First-principles data

r2SCAN+rVV10 predicts that C4H4N4Cl2 (P21/c) has a mean Bader basin volume V_Bader of C of 6.6 Å³, a mean Bader basin volume V_Bader of H of 3.2 Å³, a mean Bader basin volume V_Bader of N of 15.8 Å³ and a mean Bader basin volume V_Bader of Cl of 28.0 Å³.